CuTi2O10P2 [P21/c]
functional: r²SCAN+U
E_f: -2.6 eV atom⁻¹

BiYLa4O6 [C2/m]
functional: MS-PBEl
remark: doubtful: it includes the strain energy of another functional's geometry
E_f: -2.6 eV atom⁻¹